Within r2SCAN meta-GGA, Zr6Zn23Si (space group Fm-3m) is found to have a 450 nm reflectance of 52 %, a 550 nm reflectance of 52 %, a 633 nm reflectance of 54 % and a 650 nm reflectance of 54 %. Within r2SCAN meta-GGA, Sr2AuGe2Si (space group Fmmm) is found to have a 450 nm reflectance of 45 %, a 550 nm reflectance of 44 %, a 633 nm reflectance of 40 % and a 650 nm reflectance of 39 %. Within r2SCAN meta-GGA, Y3HfAs4 (space group Cmmm) is found to have a 450 nm reflectance of 40 %, a 550 nm reflectance of 38 %, a 633 nm reflectance of 34 % and a 650 nm reflectance of 34 %. RhPd5Zn6 (space group Cmmm) was studied in r2SCAN meta-GGA, where its 450 nm reflectance equals 50 %, its 550 nm reflectance equals 53 %, its 633 nm reflectance equals 57 % and its 650 nm reflectance equals 57 %. Within r2SCAN meta-GGA, AgMnOTe (space group P4/nmm) is found to have a 450 nm reflectance of 29 %, a 550 nm reflectance of 19 %, a 633 nm reflectance of 15 % and a 650 nm reflectance of 21 %. Within r2SCAN meta-GGA, Er2MgGe2 (space group P4/mbm) is found to have a 450 nm reflectance of 48 %, a 550 nm reflectance of 49 %, a 633 nm reflectance of 47 % and a 650 nm reflectance of 47 %. PdPt5Zn6 (space group P2/m) was studied in r2SCAN meta-GGA, where its 450 nm reflectance equals 51 %, its 550 nm reflectance equals 57 %, its 633 nm reflectance equals 60 % and its 650 nm reflectance equals 60 %. Within r2SCAN+rVV10, Y3ZrSb4 (space group Cmmm) is found to have a 450 nm reflectance of 38 %, a 550 nm reflectance of 43 %, a 633 nm reflectance of 41 % and a 650 nm reflectance of 41 %. CoRhAs (space group Pnma) was studied in r2SCAN meta-GGA, where its 450 nm reflectance equals 49 %, its 550 nm reflectance equals 48 %, its 633 nm reflectance equals 50 % and its 650 nm reflectance equals 50 %. Within r2SCAN meta-GGA, Sc2Pt2Sn (space group P4/mbm) is found to have a 450 nm reflectance of 50 %, a 550 nm reflectance of 56 %, a 633 nm reflectance of 59 % and a 650 nm reflectance of 60 %. Within r2SCAN+rVV10, ordered La3IrTe0.5Se1.5 (space group C2/m) is found to have a 450 nm reflectance of 36 %, a 550 nm reflectance of 29 %, a 633 nm reflectance of 23 % and a 650 nm reflectance of 22 %. Within r2SCAN meta-GGA, Mn2Ru (space group Cmcm) is found to have a 450 nm reflectance of 56 %, a 550 nm reflectance of 58 %, a 633 nm reflectance of 59 % and a 650 nm reflectance of 59 %. Sc4Mg5Zr (space group P4/mmm) was studied in r2SCAN meta-GGA, where its 450 nm reflectance equals 58 %, its 550 nm reflectance equals 61 %, its 633 nm reflectance equals 57 % and its 650 nm reflectance equals 57 %. Ag6SnTe4 (space group Fmm2) was studied in r2SCAN+rVV10, where its 450 nm reflectance equals 44 %, its 550 nm reflectance equals 46 %, its 633 nm reflectance equals 47 % and its 650 nm reflectance equals 47 %. MgIn3Sn4 (space group P4/mmm) was studied in r2SCAN meta-GGA, where its 450 nm reflectance equals 86 %, its 550 nm reflectance equals 85 %, its 633 nm reflectance equals 85 % and its 650 nm reflectance equals 85 %. Within r2SCAN meta-GGA, Y3Ir (space group Pnma) is found to have a 450 nm reflectance of 44 %, a 550 nm reflectance of 47 %, a 633 nm reflectance of 51 % and a 650 nm reflectance of 52 %. LaMgPd4Sb2 (space group R-3m) was studied in r2SCAN meta-GGA, where its 450 nm reflectance equals 39 %, its 550 nm reflectance equals 41 %, its 633 nm reflectance equals 52 % and its 650 nm reflectance equals 54 %. Rh4PdZn5 (space group P4/mmm) was studied in r2SCAN meta-GGA, where its 450 nm reflectance equals 52 %, its 550 nm reflectance equals 51 %, its 633 nm reflectance equals 50 % and its 650 nm reflectance equals 51 %. LaGeF (space group Cmcm) was studied in r2SCAN meta-GGA, where its 450 nm reflectance equals 34 %, its 550 nm reflectance equals 42 %, its 633 nm reflectance equals 41 % and its 650 nm reflectance equals 40 %. Sr2AuSb2 (space group C2/m) was studied in r2SCAN+rVV10, where its 450 nm reflectance equals 41 %, its 550 nm reflectance equals 45 %, its 633 nm reflectance equals 41 % and its 650 nm reflectance equals 41 %. Within r2SCAN meta-GGA, Pr2MgNi2 (space group P4/mbm) is found to have a 450 nm reflectance of 61 %, a 550 nm reflectance of 63 %, a 633 nm reflectance of 60 % and a 650 nm reflectance of 60 %. Sr2IrZn (space group R3m) was studied in r2SCAN+rVV10, where its 450 nm reflectance equals 52 %, its 550 nm reflectance equals 43 %, its 633 nm reflectance equals 50 % and its 650 nm reflectance equals 52 %. Within r2SCAN meta-GGA, Rh4Ga3Si (space group I4/mmm) is found to have a 450 nm reflectance of 46 %, a 550 nm reflectance of 47 %, a 633 nm reflectance of 49 % and a 650 nm reflectance of 50 %. AuGeTe (space group P21/c) was studied in r2SCAN+rVV10, where its 450 nm reflectance equals 53 %, its 550 nm reflectance equals 53 %, its 633 nm reflectance equals 51 % and its 650 nm reflectance equals 51 %.